Computed values

Sr₃O₂I₂ [C2/m, monoclinic] by r²SCAN+rVV10 -> E_above_hull 48 meV per atom, atomisation energy per atom 4.62 eV per atom, theoretical density 4.66 g/cm³, ΔH_f (incl. SOC) -2.546 eV per atom
K2SrCdBiSb [Pmc21] by r²SCAN+rVV10 -> E_above_hull 0.0 meV per atom, atomisation energy per atom 2.48 eV per atom, theoretical density 4.96 g/cm³, ΔH_f (incl. SOC) -0.732 eV per atom
C8H14Cl2Cu2N4S2 [P21/c] by r²SCAN+rVV10 -> E_above_hull 187 meV per atom, atomisation energy per atom 4.29 eV per atom, theoretical density 1.98 g/cm³
Hg3CrO2F6 [R-3m] by r²SCAN+U+rVV10 -> E_above_hull 11 meV per atom, theoretical density 8.00 g/cm³, ΔH_f (incl. SOC) -1.748 eV per atom
FrAgS [Cmcm, orthorhombic] by r²SCAN+rVV10 -> E_above_hull 0.0 meV per atom, theoretical density 5.94 g/cm³, ΔH_f (incl. SOC) -0.764 eV per atom
Ca3P4O13 [C2/c] by r2SCAN -> E_above_hull 26 meV per atom, atomisation energy per atom 5.69 eV per atom, theoretical density 3.03 g/cm³
Na₂BaWF₈ [P-1, triclinic] by r²SCAN+U -> E_above_hull 69 meV per atom, theoretical density 4.52 g/cm³
Na₂PbCeBr₈ [P2/m, monoclinic] by r²SCAN+rVV10 -> E_above_hull 44 meV per atom, atomisation energy per atom 3.35 eV per atom, theoretical density 4.30 g/cm³, ΔH_f (incl. SOC) -1.528 eV per atom
Pb₂ZnPuO₈ [C2/m, monoclinic] by r2SCAN -> E_above_hull 72 meV per atom, atomisation energy per atom 4.34 eV per atom, theoretical density 8.41 g/cm³, ΔH_f (incl. SOC) -1.576 eV per atom
(H3O)Cl·2H2O [Cc] by r²SCAN+rVV10 -> E_above_hull 0.0 meV per atom, atomisation energy per atom 3.42 eV per atom, theoretical density 1.48 g/cm³
ScI₄ [P-1, triclinic] by r²SCAN+rVV10 -> E_above_hull 57 meV per atom, atomisation energy per atom 3.10 eV per atom, theoretical density 4.30 g/cm³, ΔH_f (incl. SOC) -1.079 eV per atom
Fr4RbP4 [Cm] by r²SCAN+rVV10 -> E_above_hull 7 meV per atom, theoretical density 5.55 g/cm³, ΔH_f (incl. SOC) -0.495 eV per atom
YAg₂GaS₄ [P1, triclinic] by r2SCAN -> E_above_hull 92 meV per atom, atomisation energy per atom 4.07 eV per atom, theoretical density 4.64 g/cm³
C₁₀H₈N₂O₂ [Pc, monoclinic] by r²SCAN+rVV10 -> E_above_hull 205 meV per atom, atomisation energy per atom 5.24 eV per atom, theoretical density 1.58 g/cm³
Cs₄AuSb [C2/c, monoclinic] by r2SCAN -> E_above_hull 33 meV per atom, atomisation energy per atom 1.91 eV per atom, theoretical density 4.69 g/cm³, ΔH_f (incl. SOC) -0.441 eV per atom
LaFeTh₂N₅ [I4/mcm, tetragonal] by r2SCAN -> E_above_hull 76 meV per atom, atomisation energy per atom 6.27 eV per atom, theoretical density 9.24 g/cm³, ΔH_f (incl. SOC) -1.332 eV per atom
KAg₂F₄ [C2/c, monoclinic] by r2SCAN -> E_above_hull 26 meV per atom, atomisation energy per atom 3.21 eV per atom, theoretical density 4.82 g/cm³
Cs₂LuP₂S₇ [C2, monoclinic] by r²SCAN+rVV10 -> E_above_hull 0.0 meV per atom, atomisation energy per atom 4.12 eV per atom, theoretical density 3.80 g/cm³
Bi3Se4Br [C2/m] by r²SCAN+rVV10 -> E_above_hull 4 meV per atom, atomisation energy per atom 3.00 eV per atom, theoretical density 7.37 g/cm³, ΔH_f (incl. SOC) -0.416 eV per atom
C₂₆H₃₉Cl₂DyN₂O₄ [C2, monoclinic] by r²SCAN+rVV10 (remark: 4f levels left out) -> E_above_hull 180 meV per atom, theoretical density 1.71 g/cm³
Tb₃Cu₃Sb₄ [I-43d, cubic] by r2SCAN (remark: 4f levels left out) -> E_above_hull 0.0 meV per atom, theoretical density 8.77 g/cm³, ΔH_f (incl. SOC) -0.851 eV per atom
Pr3Mn2Sb3O14 [R-3m] by r²SCAN+U (remark: 4f levels left out) -> E_above_hull 0.0 meV per atom, theoretical density 6.41 g/cm³, total magnetization excluding 4f moments 0.00 μB per formula unit, ΔH_f (incl. SOC) -2.547 eV per atom
Sr₁₀Cu₅W₄MoO₃₀ [I4/m, tetragonal] by r²SCAN+U -> E_above_hull 15 meV per atom, theoretical density 6.70 g/cm³
CsP₄N₇ [Pnma, orthorhombic] by r2SCAN -> E_above_hull 0.0 meV per atom, atomisation energy per atom 4.60 eV per atom, theoretical density 4.00 g/cm³